r2SCAN+rVV10 run on C15H12F3N3 [P-1] finished: CBM effective mass = 9.10 m0
GLLB-SC run on CdGePAs [Cc] finished: CBM effective mass = 0.05 m0